When Y2MgIr3Ga4 (P-4m2) is calculated with DFT-r2SCAN, the Fermi-level density of states g(EF) in the presence of SOC is 0.48 per eV per atom.
When Ga4Pt2ScCa (Amm2, no. 38) is calculated with DFT-r2SCAN, the elastic modulus c11 is 129 GPa, the elastic modulus c12 is 102 GPa, the elastic modulus c13 is 66.4 GPa, the elastic modulus c22 is 194 GPa, the elastic modulus c23 is 75.6 GPa and the elastic modulus c33 is 172 GPa.
We ran r2SCAN shifted to the HSE06 gap on CoLaS3 (Pnma, no. 62) and found that its index of refraction for a-polarized light (589 nm) is 3.52, its index of refraction for b-polarized light (589 nm) is 3.58 and its real part of the refractive index for E ∥ c at 589 nm is 3.63.
We ran r2SCAN+rVV10 on PaRb2I2Cl4 (I4/mmm, no. 139) and found that its hull distance is 24 meV/atom, its cohesive energy Ec is 3.89 eV per atom, its crystallographic density Dx is 4.07 g/cm3 and its formation energy E_f calculated with spin–orbit coupling (SOC) is -2.034 eV per atom.